{"formula": "YInSnBr6", "sg": "P312, no. 149", "xc": "r2SCAN+rVV10", "conduction-band effective mass [m0]": 1.60}
{"formula": "FrRbTiCl6", "sg": "F-43m", "xc": "DFT-PBEsol", "conduction-band effective mass [m0]": 2.43}
{"formula": "CdZrGeO5", "sg": "C2/c, no. 15", "xc": "DFT (r2SCAN)", "conduction-band effective mass [m0]": 0.44}
{"formula": "KHgN3O6", "sg": "R3, no. 146", "xc": "AM05", "conduction-band effective mass [m0]": 0.41}